At the r2SCAN+U level, K₂CrOF₅ in Cmcm shows a mean Bader basin volume V_Bader of K of 18.7 Å3, a mean Bader basin volume V_Bader of Cr of 6.0 Å3, a mean Bader basin volume V_Bader of O of 16.0 Å3 and a mean Bader basin volume V_Bader of F of 14.9 Å3.

According to r2SCAN shifted to the HSE06 gap, Li2CoAgH6 in P-3m1 has a refractive index perpendicular to the c axis at 589 nm of 2.03 and a refractive index nc at 589 nm of 2.30.

According to r2SCAN, DyCuSb₂ in P4/nmm has a V/N of 22.7 Å^3/atom.

According to HSE06, SrBi₂O₆ in P3̄1m (+1% uniaxial strain along [11-20]) has a calculated minimum direct band gap of 2.795 eV and a median photon energy of the optical transitions of 8.638 eV.

At the r2SCAN+rVV10 level, Ag₃Cd₂Cl₈ in C2/m shows an electron effective mass for density of states calculations of 11 mₑ, an effective density of states for electrons at T = 300 K of 9.5e+20 cm⁻³, an energy separation to the next conduction band of the same spin of 2.30 eV, a hole effective mass mh* of 3.2 mₑ, a hole density-of-states effective mass of 4.5 mₑ and a Nv at 300 K of 2.4e+20 cm⁻³.

At the r2SCAN+U+rVV10 level, MnIBr₂ in Cm shows a Mn-projected spin moment magnitude from a calculation with spin-orbit coupling of 4.21 μB, an I-projected spin moment magnitude from a calculation with spin-orbit coupling of 0.24 μB and a total spin magnetization with SOC of 4.06 μB per formula unit.

According to r2SCAN+U, Rb₂ScPu₃O₁₂ in C2/m has a formation enthalpy of -2.62 eV per atom.

At the r2SCAN+rVV10 level, Ba₄SbAsBr₂ in P2/m shows a hole effective mass along the b axis of 0.54 mₑ and a hole effective mass along [101] of 2.9 mₑ.